DFT results

Hf2TiCN2 in P3m1; DFT-PBE; cell volume: 67.85 Å³; number of formula units Z: 1
AsCd₂CsRbSb in Imm2; DFT-PBEsol; cell volume: 774.2 Å³; number of atoms in the cell: 24; volume per atom: 32.26 Å³
AgLuSn in P6̄2m; PET-OMAD-S (machine-learned potential); cell volume (9 atoms): 197.5 Å³; volume per atom: 21.94 Å³
NbO₅Ta in P2/m; DFT (LDA); cell volume: 189.1 Å³; number of formula units Z: 2
Ba₂O₂₄Re₃Sr₆Ti₅ in P4/mmm; r2SCAN+U; cell volume: 494.0 Å³; number of formula units Z: 1; volume per atom: 12.35 Å³
CoCu2 in I4/mmm; MACE-MPA-0 (machine-learned potential); cell volume: 69.74 Å³; number of atoms in the cell: 6; volume per atom: 11.62 Å³
tin disulfide in R3̄m; r2SCAN+rVV10; cell volume (hexagonal axes, 27 atoms): 621.3 Å³
Sr3Ti2PbO9 in P-3m1; DFT-r2SCAN; cell volume: 193.6 Å³; number of atoms in the cell: 15
SSeTa in P6̄m2; PBE+D3(BJ); cell volume: 120.8 Å³; number of formula units Z: 2; volume per atom: 20.14 Å³
zirconium disulfide in Pca2₁; MACE-MPA-0 (machine-learned potential); cell volume: 242.1 Å³; number of formula units Z: 4; volume per atom: 20.17 Å³
barium hexafluoroplumbate in R3̄; DFT-HSE06; cell volume (hexagonal axes): 373.2 Å³; number of formula units Z: 3
Fe₅Ga₂Si in I4/mmm; DFT-r2SCAN; cell volume (Z = 2): 195.8 Å³; volume per atom: 12.24 Å³
Cd₄Sb₂Te in I4/mmm; PET-OMAD-S (machine-learned potential); cell volume (Z = 2): 445.4 Å³
B₁₂C₂Ge in Cm; DFT-PBEsol; cell volume (Z = 2): 240.5 Å³; volume per atom: 8.018 Å³
rhombohedral barium titanate; DFT-r2SCAN; cell volume (hexagonal axes): 195.6 Å³; number of atoms in the cell: 15
In₂Li in P3̄m1; DFT-PBE; cell volume: 69.25 Å³; number of formula units Z: 1
Cu₂₆Y in Fm3̄m; DFT-r2SCAN; cell volume (108 atoms): 1300 Å³
Ba₂LaO₈Sc₃ in P4mm; DFT-PBE; cell volume: 213.6 Å³; number of atoms in the cell: 14
titanium orthosilicate in P2/c; SevenNet-0+D3(BJ) (machine-learned potential); cell volume: 120.1 Å³; number of atoms in the cell: 12
Ga5P3Sb2 in R3m; DFT-HSE06; cell volume (hexagonal axes, 30 atoms): 709.0 Å³; volume per atom: 23.63 Å³
AlGa3Se4 in C2; r2SCAN+D4; cell volume (16 atoms): 379.1 Å³
ordered CdS₀.₂₅Se₀.₇₅ in Pmm2; rev-vdW-DF2; cell volume (8 atoms): 195.1 Å³; volume per atom: 24.39 Å³
AuNi₃Zn₂ in P4/mmm; DFT-PBEsol; cell volume (6 atoms): 73.26 Å³
AlB2-type manganese diboride in P6/mmm; rVV10; cell volume (Z = 1): 23.01 Å³; volume per atom: 7.670 Å³